Calculated properties

Ba2Cu2GaF12 (P-1, triclinic) by r²SCAN → elastic constant C45 -3.8 GPa, elastic constant C46 0.3 GPa, elastic constant C56 -0.7 GPa